According to r2SCAN+rVV10, BiTiS3 (Pnma, no. 62) has a shear modulus of 28.4 GPa, a Young's modulus of 70.3 GPa, a Poisson ratio of 0.24, a density of 5.49 g/cm³, a hydrostatic bulk modulus of 44.2 GPa and a universal anisotropy index of 0.65. According to DFT (r2SCAN), MoCr4Pt (F-43m, no. 216) has a shear modulus of 99.0 GPa, a Young's modulus of 256 GPa, a Poisson ratio of 0.29, a density of 10.8 g/cm³ and a universal anisotropy index of 0.11.